Calculated properties

Sn2GeSi (P-4m2, no. 115) was studied in GFN1-xTB (tight binding), where its conventional cell volume equals 111.8 Å³ and its number of formula units Z equals 1.